| compound | space group | system | theory | remark | result |
|---|---|---|---|---|---|
| SrHfSiO$_{5}$ | C2/c, monoclinic | n-type conduction | HSE06 with spin–orbit coupling | - | Seebeck coefficient at 900 K (doping 1e+18 per cm³) -613 μV/K; Seebeck coefficient at 900 K (doping 1e+19 per cm³) -416 μV/K; Seebeck coefficient at 900 K (doping 1e+20 per cm³) -232 μV/K; Seebeck coefficient at 900 K (doping 1e+21 per cm³) -109 μV/K |
| silver gallium telluride (AgGaTe$_{2}$) | P$\bar{4}$m2, tetragonal | mobile holes (h⁺) | HSE06 with spin–orbit coupling | - | Seebeck coefficient at 900 K (doping 1e+18 per cm³) -103 μV/K; Seebeck coefficient at 900 K (doping 1e+19 per cm³) 281 μV/K; Seebeck coefficient at 900 K (doping 1e+20 per cm³) 223 μV/K; Seebeck coefficient at 900 K (doping 1e+21 per cm³) 104 μV/K |
| MgSeO3·2H2O | P21/c | holes | r²SCAN with spin–orbit coupling | The holes are so heavy that they may hop rather than move in bands, which the calculation assumes | Seebeck coefficient at 900 K (doping 1e+18 per cm³) 834 μV/K; Seebeck coefficient at 900 K (doping 1e+19 per cm³) 635 μV/K; Seebeck coefficient at 900 K (doping 1e+20 per cm³) 437 μV/K; Seebeck coefficient at 900 K (doping 1e+21 per cm³) 238 μV/K |
| InGaO$_{2}$ | R$\bar{3}$m, rhombohedral | mobile holes (h⁺) | HSE06 with spin–orbit coupling | - | Seebeck coefficient at 900 K (doping 1e+18 per cm³) 67 μV/K; Seebeck coefficient at 900 K (doping 1e+19 per cm³) 77 μV/K; Seebeck coefficient at 900 K (doping 1e+20 per cm³) 81 μV/K |
| sodium aluminum fluoride (Na$_{3}$AlF$_{6}$) | Immm, orthorhombic | n-type conduction | HSE06 with spin–orbit coupling | - | Seebeck coefficient at 900 K (doping 1e+18 per cm³) -568 μV/K; Seebeck coefficient at 900 K (doping 1e+19 per cm³) -371 μV/K; Seebeck coefficient at 900 K (doping 1e+20 per cm³) -184 μV/K |
| BaSn$_{2}$S$_{5}$ | Pccn, orthorhombic | n-type conduction | HSE06 with spin–orbit coupling | - | Seebeck coefficient at 900 K (doping 1e+18 per cm³) -592 μV/K; Seebeck coefficient at 900 K (doping 1e+19 per cm³) -396 μV/K; Seebeck coefficient at 900 K (doping 1e+20 per cm³) -218 μV/K; Seebeck coefficient at 900 K (doping 1e+21 per cm³) -101 μV/K |
| Ca$_{2}$PtO$_{4}$ | Pbam, orthorhombic | n-type conduction | r²SCAN with spin–orbit coupling | - | Seebeck coefficient at 900 K (doping 1e+18 per cm³) -772 μV/K; Seebeck coefficient at 900 K (doping 1e+19 per cm³) -583 μV/K; Seebeck coefficient at 900 K (doping 1e+20 per cm³) -385 μV/K; Seebeck coefficient at 900 K (doping 1e+21 per cm³) -191 μV/K |
| CdZn3Se4 | P-4m2 | holes | r²SCAN with spin–orbit coupling | - | Seebeck coefficient at 900 K (doping 1e+18 per cm³) 670 μV/K; Seebeck coefficient at 900 K (doping 1e+19 per cm³) 472 μV/K; Seebeck coefficient at 900 K (doping 1e+20 per cm³) 280 μV/K; Seebeck coefficient at 900 K (doping 1e+21 per cm³) 118 μV/K |